Computed values

LaMgRu (P-62m) by r2SCAN => interband ε2 (0.5 eV) 67, interband ε2 (0.75 eV) 57, interband ε2 (1 eV) 52, interband ε2 (1.25 eV) 43, interband ε2 (1.5 eV) 37, interband ε2 (2 eV) 28
CdBiO2Cl (P21/m) by PBEsol => calculated least direct gap 3.14 eV
HfAu4Al2 (R-3m) by r2SCAN => colour CIELAB (L*) 78, colour CIELAB (a*) 3, colour CIELAB (b*) 5, colour CIELAB (C*) 6
Bi2AlSe4Br (C2/m) by r²SCAN+rVV10 => nearest neighbours (Al–Se) 2.54 Å, nearest neighbours (Bi–Se) 2.78 Å, nearest neighbours (Bi–Br) 3.23 Å